Calculated properties

Compound  Space group  System  Theory  Remark  Result
CsTl$_2$VCl$_6$  R$\bar{3}$  -  r2SCAN+U+rVV10  -  effective density of valence states at 300 K 5.1e+20 per cm³; distance to the next valence band of its spin 0.00 eV; distance to the valence top of the other spin 0.62 eV
Ti$_4$Zn$_2$CN  P$\bar{3}$m1  -  r2SCAN  -  states at the Fermi level per eV per atom of its element (Ti 3d) 0.82; states at the Fermi level per eV per atom of its element (Zn 3d) 0.020; states at the Fermi level per eV per atom of its element (C 2p) 0.070; states at the Fermi level per eV per atom of its element (N 2p) 0.063
NdYI$_3$  C2/m  -  r2SCAN+rVV10  -  lattice thermal conductivity in its best direction at 300 K by the Boltzmann equation in r2SCAN 3.19 W/(m K)
Sr5Sb3F  I4/mcm  holes  r2SCAN+SOC  The undoped crystal's own electrons and holes change the coefficient by 10 μV/K or more up to 10¹⁸ per cm³ at 900 K, and the second set's often at heavier doping and lower temperature too. Those values hang on the gap, and on giving electrons and holes the same relaxation time. r2SCAN usually makes a gap too narrow. HSE06 gives these bands a gap of 0.99 eV  Seebeck coefficient at 900 K (doping 1e+18 per cm³) 380 μV/K; Seebeck coefficient at 900 K (doping 1e+19 per cm³) 361 μV/K; Seebeck coefficient at 900 K (doping 1e+20 per cm³) 188 μV/K; Seebeck coefficient at 900 K (doping 1e+21 per cm³) 65 μV/K